Computed values

formula & symmetry & method & result \\
\hline
PtSr & P6$_{3}$/mmc, No. 194 & DFT (r2SCAN) & unit-cell volume (4 atoms) 110.1 Å³ \\
Ba$_{2}$InSbSe$_{5}$ & Cmc2$_{1}$, No. 36 & vdW-DF-cx & conventional cell volume 1057 Å³; number of atoms in the cell 36 \\
IrLi$_{4}$O$_{6}$Ru & C2, No. 5 & DFT (PBE) & conventional cell volume (24 atoms) 221.2 Å³ \\
Sr4SnS5 & R-3m & PET-MAD-S 1.6 (machine-learned potential) & cell volume V (hexagonal axes) 816.2 Å³; number of formula units Z 3 \\
ErSb & Pm-3m & r2SCAN+rVV10 & cell volume V 52.28 Å³; number of atoms in the cell 2 \\
AgAl$_{3}$Na$_{2}$P$_{6}$S$_{18}$ & C2, No. 5 & r2SCAN+rVV10 & conventional cell volume 1233 Å³; number of atoms in the cell 60 \\
Na2BeSb & R-3m & DFT (r2SCAN) & volume of the unit cell (hexagonal axes, Z = 6) 785.3 Å³; volume per atom 32.72 Å³ \\
HgIn4As4O & R3m & DFT (r2SCAN) & cell volume V (hexagonal axes) 793.2 Å³; number of formula units Z 3 \\
MnRuO3 & R-3 & r2SCAN+U & unit cell volume (hexagonal axes) 326.4 Å³; number of atoms in the cell 30; volume per atom 10.88 Å³ \\
PbS$_{2}$ & Fm$\bar{3}$m, No. 225 & TM & volume of the unit cell 298.1 Å³; number of atoms in the cell 12 \\
ordered Hf$_{0.5}$Zr$_{0.5}$O$_{2}$ & C2/m, No. 12 & DFT (PBE) & unit cell volume 357.0 Å³; number of atoms in the cell 24; volume per atom 14.88 Å³ \\
Pd$_{14}$TiV & P4/mmm, No. 123 & DFT (r2SCAN) & conventional cell volume (Z = 1) 236.5 Å³ \\
RhSc$_{3}$Zn$_{2}$ & P4/mmm, No. 123 & DFT (PBEsol) & unit cell volume (Z = 1) 104.3 Å³; volume per atom 17.38 Å³ \\
hexagonal FeGe & P6/mmm, No. 191 & DFT (PBEsol) & conventional cell volume (6 atoms) 83.27 Å³ \\
hcp In & P63/mmc & DFT (r2SCAN) & unit-cell volume 53.08 Å³; number of atoms in the cell 2 \\
CaF$_{2}$P$_{2}$Pt$_{3}$ & C2/m, No. 12 & DFT (r2SCAN) & volume of the unit cell (64 atoms) 1021 Å³; volume per atom 15.96 Å³ \\
Ge$_{3}$Si$_{13}$ & Cm, No. 8 & Tersoff (force field) & volume of the unit cell 655.6 Å³; number of formula units Z 2; volume per atom 20.49 Å³ \\
VCoSi & Pnma & PET-OMAD-S (machine-learned potential) & conventional cell volume (12 atoms) 139.9 Å³ \\
Co3NiSi8 & Cmmm & DFT-LDA & unit cell volume 297.0 Å³; number of atoms in the cell 24 \\
Ba$_{2}$CuO$_{4}$Zn & P4/mmm, No. 123 & DFT (r2SCAN) & cell volume V 140.2 Å³; number of atoms in the cell 8 \\
AsPt$_{3}$Sr & P4mm, No. 99 & DFT (r2SCAN) & cell volume V (Z = 1) 96.75 Å³ \\
In$_{2}$Pb & Fd$\bar{3}$m, No. 227 & DFT (PBE) & volume of the unit cell (Z = 8) 703.4 Å³ \\
AsBiO$_{6}$W & Amm2, No. 38 & hybrid DFT (HSE06) & unit cell volume (36 atoms) 511.6 Å³ \\
La3U2Sb4 & P63/mcm & r2SCAN+rVV10 & volume of the conventional unit cell (Z = 2) 541.3 Å³ \\
Y2ScGaN4 & C2/m & DFT-LDA & unit cell volume (16 atoms) 193.3 Å³ \\
pyrite-type S$_{2}$Zn & - & PW91 & unit cell volume 217.8 Å³; number of atoms in the cell 12 \\
CrRu$_{4}$Ta$_{3}$ & Im$\bar{3}$m, No. 229 & DFT (PBEsol) & unit cell volume (16 atoms) 239.0 Å³ \\
Ca$_{2}$N$_{2}$Zn & I4/mmm, No. 139 & DFT (r2SCAN) & volume of the conventional unit cell 159.5 Å³; number of atoms in the cell 10; volume per atom 15.95 Å³ \\
Sr2AgZn7 & P-4m2 & DFT (r2SCAN) & unit cell volume 204.3 Å³; number of formula units Z 1; volume per atom 20.43 Å³ \\
Hf$_{2}$KO$_{6}$Sc & I$\bar{4}$2m, No. 121 & LAK & volume of the unit cell 255.3 Å³; number of formula units Z 2; volume per atom 12.76 Å³ \\
rock-salt GaN & Fm-3m & MS2 & unit cell volume (Z = 4) 76.20 Å³ \\
Pt$_{4}$Si$_{6}$Y$_{3}$ & P2$_{1}$/m, No. 11 & DFT (r2SCAN) & unit cell volume (26 atoms) 458.9 Å³; volume per atom 17.65 Å³ \\